Computed values

r²SCAN run on trigonal Sc2AlF9 (space group P-3m1, no. 164) finished: electron mass (in the ab plane) = 3.9 m_e, electron mass (along c) = 10 m_e
r²SCAN run on monoclinic potassium erbium tungstate finished: electron mass (at 5° from [10−1]) = 2.2 m_e, electron mass (at 20° from [101]) = 3.5 m_e, electron mass (along b) = 28 m_e
r2SCAN+U run on monoclinic AgW(PO4)2 (space group C2/m, no. 12) finished: electron mass (along b) = 1.2 m_e, electron mass (at 2° from a) = 3.2 m_e, electron mass (at 2° from the normal to the ab plane) = 17 m_e
r²SCAN run on rhombohedral RbZn2In2F7 (space group R32, no. 155) finished: electron mass (in the ab plane) = 0.45 m_e